monoclinic Ca$_{2}$Ti$_{2}$SnO$_{8}$ (C2/m), hole carriers / HSE06 + SOC / highest power factor over relaxation time (300 K): 18 ×10¹⁰ W/(m K² s) / highest power factor over relaxation time (600 K): 30 ×10¹⁰ W/(m K² s) / highest power factor over relaxation time (900 K): 33 ×10¹⁰ W/(m K² s)
orthorhombic Ag$_{3}$TaTe$_{2}$Se$_{2}$ (Cmm2), hole carriers / HSE06 + SOC / highest power factor over relaxation time (with a coefficient of at least 100 microvolt per K, 300 K): 2.8 ×10¹⁰ W/(m K² s) / highest power factor over relaxation time (with a coefficient of at least 100 microvolt per K, 600 K): 17 ×10¹⁰ W/(m K² s)
rhombohedral BaTi$_{4}$(PO$_{4}$)$_{6}$ (R$\bar{3}$), electrons in the conduction band / r2SCAN + SOC (remark: The electrons are so heavy that they may hop rather than move in bands, which the calculation assumes) / highest power factor over relaxation time (300 K): 2.7 ×10¹⁰ W/(m K² s) / highest power factor over relaxation time (600 K): 3.1 ×10¹⁰ W/(m K² s) / highest power factor over relaxation time (900 K): 3.1 ×10¹⁰ W/(m K² s)
BaSeS2 (P-421m), holes / r2SCAN + SOC / highest power factor over relaxation time (with a coefficient of at least 100 microvolt per K, 300 K): 9.7 ×10¹⁰ W/(m K² s)
weberite-type Ag$_{2}$MgGaF$_{7}$, hole carriers / r2SCAN + SOC (remark: The holes are so heavy that they may hop rather than move in bands, which the calculation assumes) / highest power factor over relaxation time (300 K): 3.0 ×10¹⁰ W/(m K² s) / highest power factor over relaxation time (600 K): 2.8 ×10¹⁰ W/(m K² s) / highest power factor over relaxation time (900 K): 2.6 ×10¹⁰ W/(m K² s)
Cu2WO4 (P-1), electrons / r2SCAN + SOC (remark: The undoped crystal's own electrons and holes change the coefficient by 10 μV/K or more up to 10¹⁸ per cm³ at 900 K, and the second set's often at heavier doping and lower temperature too. Those values hang on the gap, and on giving electrons and holes the same relaxation time. r2SCAN usually makes a gap too narrow. HSE06 gives these bands a gap of 2.29 eV) / highest power factor over relaxation time (300 K): 8.2 ×10¹⁰ W/(m K² s) / highest power factor over relaxation time (600 K): 13 ×10¹⁰ W/(m K² s) / highest power factor over relaxation time (900 K): 14 ×10¹⁰ W/(m K² s)
monoclinic CdZnTe$_{2}$ (Cm), hole carriers / r2SCAN + SOC / highest power factor over relaxation time (300 K): 5.6 ×10¹⁰ W/(m K² s) / highest power factor over relaxation time (600 K): 16 ×10¹⁰ W/(m K² s) / highest power factor over relaxation time (900 K): 30 ×10¹⁰ W/(m K² s)
MgSnTe2 (R-3m), holes / HSE06 + SOC / highest power factor over relaxation time (300 K): 1.7 ×10¹⁰ W/(m K² s) / highest power factor over relaxation time (600 K): 5.4 ×10¹⁰ W/(m K² s) / highest power factor over relaxation time (900 K): 16 ×10¹⁰ W/(m K² s)
trigonal LuCuS$_{2}$ (P3m1), electrons in the conduction band / HSE06 + SOC / highest power factor over relaxation time (300 K): 29 ×10¹⁰ W/(m K² s) / highest power factor over relaxation time (600 K): 76 ×10¹⁰ W/(m K² s) / highest power factor over relaxation time (900 K): 120 ×10¹⁰ W/(m K² s)
orthorhombic TmPdAs (Pnma), electrons in the conduction band / r2SCAN + SOC (remark: The undoped crystal's own electrons and holes change the coefficient by 10 μV/K or more up to 10¹⁹ per cm³ at 300 K, up to 10²⁰ at 600 K and up to 10²⁰ at 900 K, and the second set's often at heavier doping and lower temperature too. Those values hang on the gap, and on giving electrons and holes the same relaxation time. r2SCAN usually makes a gap too narrow. In the DFT code and without spin-orbit coupling, HSE06 gives these bands no gap) / highest power factor over relaxation time (with a coefficient of at least 100 microvolt per K, 300 K): 14 ×10¹⁰ W/(m K² s)
CuZn2GaTe4 (I-42m), electrons / HSE06 + SOC / highest power factor over relaxation time (300 K): 5.9 ×10¹⁰ W/(m K² s) / highest power factor over relaxation time (600 K): 21 ×10¹⁰ W/(m K² s) / highest power factor over relaxation time (900 K): 38 ×10¹⁰ W/(m K² s)
trigonal BiScTeO$_{6}$ (P$\bar{3}$1c), electrons in the conduction band / r2SCAN + SOC / highest power factor over relaxation time (300 K): 12 ×10¹⁰ W/(m K² s) / highest power factor over relaxation time (600 K): 24 ×10¹⁰ W/(m K² s) / highest power factor over relaxation time (900 K): 30 ×10¹⁰ W/(m K² s)
CuAu-ordered CuInTe$_{2}$ (P$\bar{4}$m2), electrons in the conduction band / r2SCAN + SOC (remark: The undoped crystal's own electrons and holes change the coefficient by 10 μV/K or more up to 10¹⁹ per cm³ at 600 K and up to 10¹⁹ at 900 K, and the second set's often at heavier doping and lower temperature too. Those values hang on the gap, and on giving electrons and holes the same relaxation time. r2SCAN usually makes a gap too narrow. HSE06 gives these bands a gap of 0.63 eV) / highest power factor over relaxation time (with a coefficient of at least 100 microvolt per K, 600 K): 12 ×10¹⁰ W/(m K² s) / highest power factor over relaxation time (with a coefficient of at least 100 microvolt per K, 900 K): 24 ×10¹⁰ W/(m K² s)
monoclinic YBiSe$_{3}$ (P2$_{1}$/m), hole carriers / HSE06 + SOC / highest power factor over relaxation time (300 K): 4.8 ×10¹⁰ W/(m K² s) / highest power factor over relaxation time (600 K): 10 ×10¹⁰ W/(m K² s) / highest power factor over relaxation time (900 K): 17 ×10¹⁰ W/(m K² s)
hexagonal LaAgPb (P6$_{3}$mc), electrons in the conduction band / r2SCAN + SOC (remark: The undoped crystal's own electrons and holes change the coefficient by 10 μV/K or more up to 10²¹ per cm³ at 300 K, up to 10²¹ at 600 K and up to 10²¹ at 900 K, and the second set's often at heavier doping and lower temperature too. Those values hang on the overlap, and on giving electrons and holes the same relaxation time. r2SCAN can close a real gap) / highest power factor over relaxation time (300 K): 8.0 ×10¹⁰ W/(m K² s) / highest power factor over relaxation time (600 K): 23 ×10¹⁰ W/(m K² s) / highest power factor over relaxation time (900 K): 31 ×10¹⁰ W/(m K² s)
rhombohedral InAlAs$_{2}$ (R3m), electrons in the conduction band / r2SCAN + SOC / highest power factor over relaxation time (300 K): 5.8 ×10¹⁰ W/(m K² s) / highest power factor over relaxation time (600 K): 22 ×10¹⁰ W/(m K² s) / highest power factor over relaxation time (900 K): 49 ×10¹⁰ W/(m K² s)
Li4UO5 (I4/m), electrons / r2SCAN + SOC (remark: The electrons are so heavy that they may hop rather than move in bands, which the calculation assumes) / highest power factor over relaxation time (300 K): 4.6 ×10¹⁰ W/(m K² s) / highest power factor over relaxation time (600 K): 2.8 ×10¹⁰ W/(m K² s) / highest power factor over relaxation time (900 K): 2.2 ×10¹⁰ W/(m K² s)
rhombohedral Mg$_{3}$N$_{2}$ (R$\bar{3}$c), hole carriers / r2SCAN + SOC / highest power factor over relaxation time (300 K): 19 ×10¹⁰ W/(m K² s) / highest power factor over relaxation time (600 K): 42 ×10¹⁰ W/(m K² s) / highest power factor over relaxation time (900 K): 53 ×10¹⁰ W/(m K² s)
rhombohedral LaAl(BO$_{3}$)$_{2}$ (R$\bar{3}$), hole carriers / r2SCAN + SOC / highest power factor over relaxation time (300 K): 29 ×10¹⁰ W/(m K² s) / highest power factor over relaxation time (600 K): 29 ×10¹⁰ W/(m K² s) / highest power factor over relaxation time (900 K): 26 ×10¹⁰ W/(m K² s)
cubic ZrRh$_{3}$B (Pm$\bar{3}$m), hole carriers / r2SCAN + SOC (remark: The undoped crystal's own electrons and holes change the coefficient by 10 μV/K or more up to 10²⁰ per cm³ at 300 K, up to 10²⁰ at 600 K and up to 10²¹ at 900 K, and the second set's often at heavier doping and lower temperature too. Those values, of which some even have their sign reversed, hang on the overlap, and on giving electrons and holes the same relaxation time. r2SCAN can close a real gap. HSE06 gives these bands no gap) / highest power factor over relaxation time (300 K): 22 ×10¹⁰ W/(m K² s) / highest power factor over relaxation time (600 K): 51 ×10¹⁰ W/(m K² s) / highest power factor over relaxation time (900 K): 66 ×10¹⁰ W/(m K² s)
monoclinic Cu$_{2}$HgSiTe$_{2}$S$_{2}$ (C2), hole carriers / HSE06 + SOC / highest power factor over relaxation time (with a coefficient of at least 100 microvolt per K, 300 K): 3.6 ×10¹⁰ W/(m K² s)
tetragonal ZnHfN$_{2}$ (I$\bar{4}$2d), hole carriers / HSE06 + SOC / highest power factor over relaxation time (300 K): 36 ×10¹⁰ W/(m K² s) / highest power factor over relaxation time (600 K): 55 ×10¹⁰ W/(m K² s) / highest power factor over relaxation time (900 K): 59 ×10¹⁰ W/(m K² s)
monoclinic PdSeO$_{3}$ (C2/m), hole carriers / r2SCAN + SOC (remark: The undoped crystal's own electrons and holes change the coefficient by 10 μV/K or more up to 10¹⁸ per cm³ at 600 K and up to 10¹⁹ at 900 K, and the second set's often at heavier doping and lower temperature too. Those values, of which some even have their sign reversed, hang on the gap, and on giving electrons and holes the same relaxation time. r2SCAN usually makes a gap too narrow. HSE06 gives these bands a gap of 2.18 eV) / highest power factor over relaxation time (300 K): 12 ×10¹⁰ W/(m K² s) / highest power factor over relaxation time (600 K): 24 ×10¹⁰ W/(m K² s) / highest power factor over relaxation time (900 K): 33 ×10¹⁰ W/(m K² s)
monoclinic MgAsS$_{3}$ (C2/m), electrons in the conduction band / HSE06 + SOC / highest power factor over relaxation time (300 K): 15 ×10¹⁰ W/(m K² s) / highest power factor over relaxation time (600 K): 39 ×10¹⁰ W/(m K² s) / highest power factor over relaxation time (900 K): 62 ×10¹⁰ W/(m K² s)